DFT results

Nb1 P1 Sb1 W1 [Imm2] / PBEsol / unit cell volume: 140.0 Å³ / number of atoms in the cell: 8
Ag1 Ba1 F1 S1 [P4/nmm] / HSE06 / unit cell volume: 169.8 Å³ / number of atoms in the cell: 8 / volume per atom: 21.23 Å³
La1 O3 Y1 [Pm3̄m] / PBEsol / unit cell volume: 77.69 Å³ / number of atoms in the cell: 5 / volume per atom: 15.54 Å³
Co4 Si7 Ta4 [I4/mmm] / PBE / unit cell volume (Z = 4): 783.0 Å³
Rb2TaSI5 [I4mm] / OFR2 / unit cell volume (18 atoms): 689.1 Å³ / volume per atom: 38.28 Å³
Ti2GaC MAX phase [P63/mmc] / r²SCAN / unit cell volume: 109.1 Å³ / number of atoms in the cell: 8 / volume per atom: 13.64 Å³
Be1 Ge2 Ir2 [P3̄m1] / r²SCAN / unit cell volume: 72.60 Å³ / number of atoms in the cell: 5
Cr1 Nb2 Ta1 W4 [R3̄m] / r²SCAN / unit cell volume (hexagonal axes, Z = 3): 385.7 Å³
Fe11 O16 [P2/m] / r2SCAN+U / unit cell volume (Z = 1): 294.0 Å³ / volume per atom: 10.89 Å³
Ca1 Ga6 Ir1 [P4/mmm] / r²SCAN / unit cell volume: 149.4 Å³ / number of formula units Z: 1
LiMg2Tl [Fm-3m] / PBE / unit cell volume (Z = 4): 344.2 Å³
C1 N2 Ti2 W1 [P3m1] / MS2 / unit cell volume (Z = 1): 58.99 Å³
Ta5MoC6 [P-3m1] / PBE / unit cell volume: 133.0 Å³ / number of formula units Z: 1
ordered WS₀.₅Se₁.₅ [P3m1] / SevenNet-l3i5+D3(BJ) (machine-learned potential) / unit cell volume: 115.6 Å³ / number of atoms in the cell: 6
Be1 Cs1 Pa1 S4 [P2₁/m] / r2SCAN+rVV10 / unit cell volume (14 atoms): 343.3 Å³
Ag1 Br6 Cs2 W1 [Fm3̄m] / r2SCAN+rVV10 / unit cell volume (Z = 4): 1264 Å³